Simulation summary

Formula	Symmetry	Case	Method	Remark	Result	measured
AlGeAs	No. 156	temperature: 300	Boltzmann equation in PET-MAD, on a structure that the potential relaxed and DFT didn't	-	mean lattice thermal conductivity κL at 300 K (BTE, machine learning potential) 41.32 W/mK; maximum directional lattice thermal conductivity κ_lat at T = 300 K (BTE with MLIP force constants) 44.65 W/mK; lowest directional lattice thermal conductivity at 300 K from the Boltzmann transport equation with a machine-learning interatomic potential 34.65 W/mK; ratio of maximum to minimum directional lattice thermal conductivity at 300 K from the Boltzmann transport equation with a machine learning interatomic potential 1.29; κL,avg (300 K, isotopically pure, BTE, MLIP) 43.54 W/mK; mean relative phonon linewidth at 300 K (BTE, machine-learning potential) 0.37 %	-
Sr3TeO6	I41/a	temperature: 300	Boltzmann equation in PET-MAD, on a structure that the potential relaxed and DFT didn't	-	mean lattice thermal conductivity κL at 300 K (BTE, machine learning potential) 0.72 W/mK; maximum directional lattice thermal conductivity κ_lat at T = 300 K (BTE with MLIP force constants) 0.80 W/mK; lowest directional lattice thermal conductivity at 300 K from the Boltzmann transport equation with a machine-learning interatomic potential 0.59 W/mK; ratio of maximum to minimum directional lattice thermal conductivity at 300 K from the Boltzmann transport equation with a machine learning interatomic potential 1.36; κL,avg (300 K, isotopically pure, BTE, MLIP) 0.72 W/mK; mean relative phonon linewidth at 300 K (BTE, machine-learning potential) 6.52 %	-
TiSi2O6	No. 136	temperature: 300	Boltzmann equation in PET-MAD, on a structure that the potential relaxed and DFT didn't	-	mean lattice thermal conductivity κL at 300 K (BTE, machine learning potential) 15.36 W/mK; maximum directional lattice thermal conductivity κ_lat at T = 300 K (BTE with MLIP force constants) 17.59 W/mK; lowest directional lattice thermal conductivity at 300 K from the Boltzmann transport equation with a machine-learning interatomic potential 14.24 W/mK; ratio of maximum to minimum directional lattice thermal conductivity at 300 K from the Boltzmann transport equation with a machine learning interatomic potential 1.24; κL,avg (300 K, isotopically pure, BTE, MLIP) 15.48 W/mK; mean relative phonon linewidth at 300 K (BTE, machine-learning potential) 1.65 %	-
NpAgCsS3	No. 63	temperature: 300	Boltzmann equation in PET-OMat, on a structure that the potential relaxed and DFT didn't	without scattering by spins	mean lattice thermal conductivity κL at 300 K (BTE, machine learning potential) 1.60 W/mK; maximum directional lattice thermal conductivity κ_lat at T = 300 K (BTE with MLIP force constants) 2.57 W/mK; lowest directional lattice thermal conductivity at 300 K from the Boltzmann transport equation with a machine-learning interatomic potential 0.47 W/mK; ratio of maximum to minimum directional lattice thermal conductivity at 300 K from the Boltzmann transport equation with a machine learning interatomic potential 5.49; κL,avg (300 K, isotopically pure, BTE, MLIP) 1.61 W/mK; lattice contribution to the a-axis thermal conductivity at 300 K (MLFF + BTE) 2.57 W/mK	-
AlScF6	No. 148	temperature: 300	Boltzmann equation in PET-MAD, on a structure that the potential relaxed and DFT didn't	-	mean lattice thermal conductivity κL at 300 K (BTE, machine learning potential) 5.21 W/mK; maximum directional lattice thermal conductivity κ_lat at T = 300 K (BTE with MLIP force constants) 6.13 W/mK; lowest directional lattice thermal conductivity at 300 K from the Boltzmann transport equation with a machine-learning interatomic potential 4.75 W/mK; ratio of maximum to minimum directional lattice thermal conductivity at 300 K from the Boltzmann transport equation with a machine learning interatomic potential 1.29; κL,avg (300 K, isotopically pure, BTE, MLIP) 5.21 W/mK; mean relative phonon linewidth at 300 K (BTE, machine-learning potential) 2.34 %	-
α-MoMnO4	-	temperature: 300	Boltzmann equation in PET-OMat, on a structure that the potential relaxed and DFT didn't	without scattering by spins	mean lattice thermal conductivity κL at 300 K (BTE, machine learning potential) 1.33 W/mK; maximum directional lattice thermal conductivity κ_lat at T = 300 K (BTE with MLIP force constants) 1.37 W/mK; lowest directional lattice thermal conductivity at 300 K from the Boltzmann transport equation with a machine-learning interatomic potential 1.28 W/mK; ratio of maximum to minimum directional lattice thermal conductivity at 300 K from the Boltzmann transport equation with a machine learning interatomic potential 1.07; κL,avg (300 K, isotopically pure, BTE, MLIP) 1.33 W/mK; lattice contribution to the a-axis thermal conductivity at 300 K (MLFF + BTE) 1.37 W/mK	-
Al2ZnO4	No. 227	temperature: 300	Boltzmann equation in PET-MAD, on a structure that the potential relaxed and DFT didn't	-	mean lattice thermal conductivity κL at 300 K (BTE, machine learning potential) 25.80 W/mK; maximum directional lattice thermal conductivity κ_lat at T = 300 K (BTE with MLIP force constants) 25.80 W/mK; lowest directional lattice thermal conductivity at 300 K from the Boltzmann transport equation with a machine-learning interatomic potential 25.80 W/mK; ratio of maximum to minimum directional lattice thermal conductivity at 300 K from the Boltzmann transport equation with a machine learning interatomic potential 1.00; κL,avg (300 K, isotopically pure, BTE, MLIP) 26.58 W/mK; mean relative phonon linewidth at 300 K (BTE, machine-learning potential) 0.85 %	thermal conductivity = 27.3 W/(m K) (ceramic, 97.0% dense, xenon flash)
delafossite CuInO2	R-3m	temperature: 300, grain: 50	Boltzmann equation in PET-MAD, on a structure that the potential relaxed and DFT didn't	-	mean lattice thermal conductivity κL at 300 K (BTE, machine learning potential) 17.81 W/mK; maximum directional lattice thermal conductivity κ_lat at T = 300 K (BTE with MLIP force constants) 24.34 W/mK; lowest directional lattice thermal conductivity at 300 K from the Boltzmann transport equation with a machine-learning interatomic potential 14.55 W/mK; ratio of maximum to minimum directional lattice thermal conductivity at 300 K from the Boltzmann transport equation with a machine learning interatomic potential 1.67; κL,avg (300 K, isotopically pure, BTE, MLIP) 18.17 W/mK; mean relative phonon linewidth at 300 K (BTE, machine-learning potential) 1.36 %	-
Be4TeO7	No. 186	temperature: 300	Boltzmann equation in PET-MAD, on a structure that the potential relaxed and DFT didn't	-	mean lattice thermal conductivity κL at 300 K (BTE, machine learning potential) 56.62 W/mK; maximum directional lattice thermal conductivity κ_lat at T = 300 K (BTE with MLIP force constants) 60.76 W/mK; lowest directional lattice thermal conductivity at 300 K from the Boltzmann transport equation with a machine-learning interatomic potential 48.34 W/mK; ratio of maximum to minimum directional lattice thermal conductivity at 300 K from the Boltzmann transport equation with a machine learning interatomic potential 1.26; κL,avg (300 K, isotopically pure, BTE, MLIP) 60.34 W/mK; mean relative phonon linewidth at 300 K (BTE, machine-learning potential) 0.33 %	-